Computed values

We ran GGA-PBEsol on the (210) surface of MnThN3 [Pm-3m] (remark: perhaps lowered by a distortion) and found that its specific surface energy is 0.78 J/m^2.

We ran r2SCAN meta-GGA on AgAlS4Zn2(102) [I-4, no. 82] and found that its specific surface energy is 0.54 J/m^2.

When AlIr3Sc2(010) [Cmmm, no. 65] is calculated with r2SCAN meta-GGA, the specific surface energy is 2.10 J/m^2.

We ran r2SCAN meta-GGA on HgP2(11-20) [Cm, no. 8] (film 8.3 angstroms in thickness) and found that its specific surface energy is 0.57 J/m^2.